| Compound | Space group | Method | Remark | Result |
|---|---|---|---|---|
| rhombohedral PdGeF6 | R-3m | r2SCAN | doubtful: it relaxed to a cell whose proportions differ from the given one's by over 8% | formation energy -1.5 eV/atom |
| cubic Mg6TiO8 | Fm-3m | r²SCAN+SOC | - | hole-band spin splitting 0.00 meV; linear-in-k valence-band spin-splitting parameter 0.00 eV Å; spin-splitting energy ΔE (CB) 0.00 meV; CB spin-splitting coefficient α 0.00 eV Å |